crystal & symmetry & functional & percent change of axes for 1 percent of volume (a) & percent change of axes for 1 percent of volume (b) & percent change of axes for 1 percent of volume (c) \\
\hline
Rb$_{2}$Cr$_{2}$O$_{7}$ & C2/c & r2SCAN meta-GGA & 0.35 & 0.40 & 0.24 \\